{"formula": "Br5CsRb3Tl", "sg": "P1", "xc": "MACE-MPA-0 (machine-learned potential)", "conventional cell volume (10 atoms) [Å³]": 435.5}
{"formula": "AuPd3Sc", "sg": "Cmmm", "xc": "DFT-PBEsol", "conventional cell volume (20 atoms) [Å³]": 312.6}
{"formula": "Bi2Li2RbS3SbSe3", "sg": "C2/m", "xc": "r²SCAN+rVV10", "conventional cell volume (48 atoms) [Å³]": 1302}
{"formula": "NbSiAs", "sg": "P4/nmm", "xc": "PET-MAD-S 1.6 (machine-learned potential)", "conventional cell volume (Z = 2) [Å³]": 97.49}